DFT results

formula; symmetry; theory; result
Al3BP2As2; Pmm2; PET-OMAD-S (machine-learned potential); "lowest optical phonon at the zone centre (negative if imaginary) 71.93 cm⁻¹; mean linear thermal expansion coefficient at 300 K 3.910 10⁻⁶/K; mean Grüneisen parameter at 300 K 0.567; heat capacity at constant pressure at 300 K 165.52 J/(mol K); entropy at 298.15 K 180.24 J/(mol K)"
Mn4Pd4Pt5; No. 87; r²SCAN; "energy above hull 19 meV/atom; cohesive energy 4.93 eV/atom; states at Fermi level 0.55 per eV per atom; unenhanced Sommerfeld coefficient 16.8 mJ/(mol K²); density 13.89 g/cm³; formation energy with spin-orbit coupling -0.477 eV/atom"
Ca2HfNbAs4; P2/m; r²SCAN; "energy above hull 57 meV/atom; cohesive energy 4.70 eV/atom; states at Fermi level 0.38 per eV per atom; unenhanced Sommerfeld coefficient 7.12 mJ/(mol K²); density 6.16 g/cm³; formation energy with spin-orbit coupling -1.142 eV/atom"
Ca4Pd2Cu; Cm; r²SCAN; "energy above hull 60 meV/atom; cohesive energy 3.34 eV/atom; states at Fermi level 0.38 per eV per atom; unenhanced Sommerfeld coefficient 6.30 mJ/(mol K²); density 3.92 g/cm³"
La2Rh4Ge3Bi; P-4m2; r²SCAN; "energy above hull 113 meV/atom; cohesive energy 5.18 eV/atom; states at Fermi level 0.46 per eV per atom; unenhanced Sommerfeld coefficient 10.9 mJ/(mol K²); density 9.38 g/cm³; formation energy with spin-orbit coupling -0.808 eV/atom"
B3 BeTe; -; r2SCAN, quasi-harmonic to first order, at constant pressure, with the electrons' part, if any; heat capacity at constant pressure at 300 K by r2SCAN 42.0 J/(mol K)
VMn2Rh3; No. 47; r²SCAN; "energy above hull 22 meV/atom; cohesive energy 5.03 eV/atom; states at Fermi level 0.56 per eV per atom; unenhanced Sommerfeld coefficient 7.98 mJ/(mol K²); density 9.48 g/cm³"
HfV2C2; Immm; PBEsol+DMFT; electronic heat capacity coefficient γ 4.285 mJ/(mol K²)